Calculated properties

We ran r2SCAN on Sc3Pd2In in P4/mmm and found that its elastic stiffness constant C$_{11}$ is 147 GPa, its elastic stiffness constant C$_{12}$ is 72.1 GPa, its elastic stiffness constant C$_{13}$ is 80.6 GPa, its elastic stiffness constant C$_{33}$ is 124 GPa, its elastic stiffness constant C$_{44}$ is 49.7 GPa and its elastic stiffness constant C$_{66}$ is 42.3 GPa. We ran r2SCAN on tetragonal Au1 La1 Ni1 Sn2 in P4/nmm, #129 and found that its elastic stiffness constant C$_{11}$ is 153 GPa, its elastic stiffness constant C$_{12}$ is 50.6 GPa, its elastic stiffness constant C$_{13}$ is 82.6 GPa, its elastic stiffness constant C$_{33}$ is 139 GPa, its elastic stiffness constant C$_{44}$ is 36.6 GPa and its elastic stiffness constant C$_{66}$ is 34.0 GPa.